Computed values

GeVTe6 (C2/m) by r²SCAN+rVV10 -> energy above hull 30 meV/atom, cohesive energy 3.19 eV/atom, density 6.28 g/cm³, formation energy with spin-orbit coupling -0.187 eV/atom